{"compound": "tetragonal Nb3Ni8Pd", "space_group": "I4/mmm", "method": "r²SCAN", "net magnetic moment per formula unit [μB]": 0.00}
{"compound": "tetragonal HoZnSiH", "space_group": "P4/nmm", "method": "r²SCAN", "remark": "4f moments left out", "net magnetic moment per formula unit [μB]": 0.00}
{"compound": "monoclinic CoRuSi2", "space_group": "P2_1", "method": "r²SCAN", "remark": "the magnetic order is undecided", "net magnetic moment per formula unit [μB]": 0.00}
{"compound": "BaAg2Al2", "space_group": "I4/mmm", "method": "PBE", "net magnetic moment per formula unit [μB]": 0.00}
{"compound": "monoclinic AlVSe2S2", "space_group": "Pm", "method": "PBE+D3(BJ)", "net magnetic moment per formula unit [μB]": 0.25}
{"compound": "trigonal Cs2PtC2", "space_group": "P-3m1", "method": "r²SCAN", "net magnetic moment per formula unit [μB]": 0.00}
{"compound": "rhombohedral Fe2Sb3", "space_group": "R-3c", "method": "BLYP", "remark": "other calculations of this phase find no net moment", "net magnetic moment per formula unit [μB]": 1.10}
{"compound": "triclinic Ta2Ru3RhB4", "space_group": "P1", "method": "PBE", "net magnetic moment per formula unit [μB]": 0.00}
{"compound": "orthorhombic Ta3Ir12Ge2", "space_group": "C222", "method": "PBEsol", "net magnetic moment per formula unit [μB]": 0.00}
{"compound": "trigonal MnCu2", "space_group": "P-3m1", "method": "r²SCAN", "net magnetic moment per formula unit [μB]": 0.00}
{"compound": "rhombohedral PbZnF6", "space_group": "R-3", "method": "r2SCAN+rVV10", "net magnetic moment per formula unit [μB]": 0.00}
{"compound": "La3CoIn3Ge2", "space_group": "P-62m", "method": "r²SCAN", "net magnetic moment per formula unit [μB]": 0.00}
{"compound": "monoclinic CuMgV2O7", "space_group": "P2/c", "method": "r2SCAN+U", "net magnetic moment per formula unit [μB]": 0.00}
{"compound": "Na3ScCl6", "space_group": "R-3", "method": "r²SCAN", "net magnetic moment per formula unit [μB]": 0.00}
{"compound": "TaWReBe", "space_group": "F-43m", "method": "r²SCAN", "net magnetic moment per formula unit [μB]": 0.00}
{"compound": "tetragonal SnTc2O6", "space_group": "P4_2/mnm", "method": "HSE06", "net magnetic moment per formula unit [μB]": 0.00}